Computed values

DFT-HSE06 gives RuZnKCl6 (space group No. 149) a magnitude of the largest Ru magnetic moment within atomic spheres of 0.75 μB.